Simulation summary

We ran PET-MAD-S 1.6 (machine-learned potential) on AgInTe2 [R-3m] and found that its unit cell volume (hexagonal axes, Z = 3) is 327.7 Å³.
When UZrC2 [I4_1/amd, tetragonal] is calculated with r2SCAN meta-GGA, the unit cell volume is 229.3 Å³, the number of formula units Z is 4 and the volume per atom is 14.33 Å³.
When CdAlCl4 [P-1, triclinic] is calculated with HSE06+D3, the unit cell volume is 320.9 Å³, the number of formula units Z is 2 and the volume per atom is 26.74 Å³.
We ran SevenNet-0+D3(BJ) (machine-learned potential) on MoO3 [Ama2, orthorhombic] and found that its unit cell volume is 249.6 Å³ and its number of atoms in the cell is 16.
We ran MS-B86bl on B4N2AsSb [P-4m2] and found that its unit cell volume (8 atoms) is 84.49 Å³.
When Co2Sc2O3S2 [Imm2, orthorhombic] is calculated with r2SCAN meta-GGA, the unit cell volume is 260.6 Å³ and the number of atoms in the cell is 18.
When In4Bi3Sb [P-43m, cubic] is calculated with r2SCAN meta-GGA, the unit cell volume (Z = 1) is 301.8 Å³ and the volume per atom is 37.72 Å³.
When MnFe2CoNi8 [P4mm, tetragonal] is calculated with DFT (PBE), the unit cell volume is 134.5 Å³ and the number of formula units Z is 1.
When In2GaAl2P5 [R3m, rhombohedral] is calculated with PET-OMat-S (machine-learned potential), the unit cell volume (hexagonal axes) is 690.0 Å³ and the number of formula units Z is 3.
When Ca3PbF8 [Pm-3m] is calculated with PET-OMAD-S (machine-learned potential), the unit cell volume (Z = 1) is 170.8 Å³.
We ran DFT (PBEsol) on cubic GaSb and found that its unit cell volume is 228.3 Å³ and its number of atoms in the cell is 8.
We ran rev-vdW-DF2 on SbB3N4 [Pmm2, orthorhombic] and found that its unit cell volume is 106.7 Å³ and its number of atoms in the cell is 8.